Compound	Space group	Theory	Mean electron effective mass [m_e]
BaSnSeTe	Pmm2, no. 25	OFR2	0.43